Fe (space group Fm-3m) by PBE (remark: doubtful) -> volume of the unit cell 41.37 Å³, number of atoms in the cell 4
CuHg2GaTe4 (space group Cm) by HISS -> volume of the unit cell 493.4 Å³, number of formula units Z 2
tetragonal Ga$_{2}$Te$_{5}$ (digallium pentatelluride) (space group I4/m) by PET-MAD-S 1.6 (machine-learned potential) -> volume of the unit cell 454.2 Å³, number of formula units Z 2, volume per atom 32.44 Å³
rhombohedral PbLa$_{2}$CaO$_{6}$ (space group R$\bar{3}$) by PBEsol -> volume of the unit cell (hexagonal axes) 461.1 Å³, number of formula units Z 3
layered α-lithium metaaluminate by PBE -> volume of the unit cell (hexagonal axes) 99.71 Å³, number of atoms in the cell 12
monoclinic Sn$_{2}$AgSb$_{3}$ (space group Cc) by r2SCAN+rVV10 -> volume of the unit cell (24 atoms) 805.7 Å³
trigonal Sn$_{2}$RuMn$_{9}$ (space group P$\bar{3}$m1) by r2SCAN -> volume of the unit cell 189.1 Å³, number of atoms in the cell 12
monoclinic Ca$_{4}$SbBr$_{5}$ (space group C2/m) by r2SCAN+rVV10 -> volume of the unit cell (20 atoms) 650.6 Å³
tetragonal CaLi$_{2}$ (space group P4/mmm) by r2SCAN -> volume of the unit cell (Z = 3) 259.7 Å³
Sr2K2NiO2Se2 (space group I4/mmm) by r2SCAN -> volume of the unit cell (18 atoms) 380.1 Å³
tetragonal Bi$_{2}$Ca$_{5}$OSe (space group P4/mmm) by AM05 -> volume of the unit cell 238.7 Å³, number of formula units Z 1, volume per atom 26.52 Å³
Cr3C2 (space group Pnma) by PET-OMat (a learned potential that was trained on PBE), at its own relaxed structure and not DFT's -> volume of the unit cell 174.8 Å³, number of atoms in the cell 20
cubic scandium trifluoride by HSE06 -> volume of the unit cell (4 atoms) 65.68 Å³, volume per atom 16.42 Å³
tetragonal Mg$_{2}$CaNAs (space group P4/mmm) by r2SCAN -> volume of the unit cell (Z = 1) 85.37 Å³
TeSiO4 (space group Cmmm) by SevenNet-l3i5 (machine-learned potential) -> volume of the unit cell (Z = 2) 131.4 Å³
cubic TaZrBa$_{2}$O$_{6}$ (space group Fm$\bar{3}$m) by r2SCAN -> volume of the unit cell (40 atoms) 571.2 Å³
hexagonal Mn$_{2}$Nb (space group P6$_{3}$/mmc) by r2SCAN -> volume of the unit cell 176.2 Å³, number of atoms in the cell 12, volume per atom 14.68 Å³
anduoite (ruthenium diarsenide) by PBEsol -> volume of the unit cell (6 atoms) 99.72 Å³
monoclinic Li$_{6}$AsPO$_{8}$ (space group Pm) by PBEsol -> volume of the unit cell (16 atoms) 161.1 Å³, volume per atom 10.07 Å³
tetragonal Zn$_{2}$Ni$_{6}$N (space group P4/mmm) by PBEsol -> volume of the unit cell 94.54 Å³, number of formula units Z 1
trigonal Mo$_{2}$NbHfC$_{2}$ (space group P3m1) by PBEsol -> volume of the unit cell (Z = 1) 80.38 Å³
rhombohedral Co$_{4}$Rh (space group R$\bar{3}$m) by r2SCAN -> volume of the unit cell (hexagonal axes, 15 atoms) 174.4 Å³
orthorhombic NaB$_{15}$ (space group Imma) by vdW-DF3-opt2 -> volume of the unit cell (64 atoms) 502.4 Å³
tetragonal In$_{5}$RhCe (space group P4/mmm) by HSE06 -> volume of the unit cell 165.8 Å³, number of atoms in the cell 7
InSbO3 (space group R3m) by vdW-DF-C09 -> volume of the unit cell (hexagonal axes) 238.1 Å³, number of formula units Z 3
hexagonal Re$_{2}$C (space group P6$_{3}$/mmc) by rev-vdW-DF2 -> volume of the unit cell 69.48 Å³, number of formula units Z 2
orthorhombic Ge$_{2}$N$_{2}$O (space group Cmc2$_{1}$) by SevenNet-l3i5 (machine-learned potential) -> volume of the unit cell 284.0 Å³, number of formula units Z 4
BaCoPtP2 (space group I-4m2) by HSE06 -> volume of the unit cell 200.4 Å³, number of formula units Z 2
trigonal GaIn$_{2}$SeS$_{3}$ (space group P3m1) by r2SCAN+D3(BJ) -> volume of the unit cell 172.6 Å³, number of formula units Z 1
monoclinic V$_{2}$P$_{3}$O$_{12}$ (space group P2$_{1}$/c) by r2SCAN+U -> volume of the unit cell (68 atoms) 816.7 Å³
orthorhombic Hf$_{2}$TeSO$_{10}$ (space group Pmc2$_{1}$) by PBE -> volume of the unit cell (28 atoms) 496.1 Å³, volume per atom 17.72 Å³
triclinic In$_{4}$NSbAs$_{2}$ (space group P1) by PBEsol -> volume of the unit cell (Z = 1) 206.6 Å³